Computed values

Compound	Symmetry	Functional	Magnetic moment [μB per formula unit]
NbTiInO6	#102	HSE06	0.00
PtLuSi2	#63	r²SCAN	0.00